Calculated properties

| Crystal | Symmetry | Method | Result |
|---|---|---|---|
| Ca6CoN5 | P63/mcm | r²SCAN | electric field gradient Vzz at Ca 3.61 ×10²¹ V/m²; (Vxx − Vyy)/Vzz at the Ca site 0.21; magnitude of the Ca quadrupole coupling constant 3.56 MHz; frequency of the uppermost Ca NQR line 0.759 MHz; electric field gradient Vzz at Co 13.4 ×10²¹ V/m²; (Vxx − Vyy)/Vzz at the Co site 0.01 |
| PaRuAsH | P4/nmm | r²SCAN | electric field gradient Vzz at Ru -1.53 ×10²¹ V/m²; (Vxx − Vyy)/Vzz at the Ru site 0.00; magnitude of the Ru quadrupole coupling constant 17.1 MHz; frequency of the uppermost Ru NQR line 5.12 MHz; electric field gradient Vzz at As 2.06 ×10²¹ V/m²; (Vxx − Vyy)/Vzz at the As site 0.00 |
| Y4Pd3Ag | Pmm2 | r²SCAN | electric field gradient Vzz at Ag -7.70 ×10²¹ V/m²; (Vxx − Vyy)/Vzz at the Ag site 0.58 |
| Na2Ag2CdCl6 | C2/m | r²SCAN | electric field gradient Vzz at Na 0.33 ×10²¹ V/m²; (Vxx − Vyy)/Vzz at the Na site 0.19; magnitude of the Na quadrupole coupling constant 0.832 MHz; frequency of the uppermost Na NQR line 0.418 MHz; electric field gradient Vzz at Ag -3.75 ×10²¹ V/m²; (Vxx − Vyy)/Vzz at the Ag site 0.09 |
| RbRhIO6 | P312 | r²SCAN | electric field gradient Vzz at Rb -7.00 ×10²¹ V/m²; (Vxx − Vyy)/Vzz at the Rb site 0.09; magnitude of the Rb quadrupole coupling constant 22.6 MHz; frequency of the uppermost Rb NQR line 11.3 MHz; electric field gradient Vzz at Rh -16.7 ×10²¹ V/m²; (Vxx − Vyy)/Vzz at the Rh site 0.35 |
| K4Y3US8 | R-3m | r2SCAN+rVV10 | electric field gradient Vzz at Y 1.96 ×10²¹ V/m²; (Vxx − Vyy)/Vzz at the Y site 0.28 |
| RbSnSbI6 | P312 | r2SCAN+rVV10 | electric field gradient Vzz at Sb -0.008 ×10²¹ V/m²; (Vxx − Vyy)/Vzz at the Sb site 0.00; magnitude of the Sb quadrupole coupling constant 0.100 MHz; frequency of the uppermost Sb NQR line 0.030 MHz; electric field gradient Vzz at I -31.2 ×10²¹ V/m²; (Vxx − Vyy)/Vzz at the I site 0.96 |
| Sr3Ni2Al7 | R-3m | r²SCAN | electric field gradient Vzz at Ni 0.64 ×10²¹ V/m²; (Vxx − Vyy)/Vzz at the Ni site 0.00; magnitude of the Ni quadrupole coupling constant 2.49 MHz; frequency of the uppermost Ni NQR line 1.25 MHz |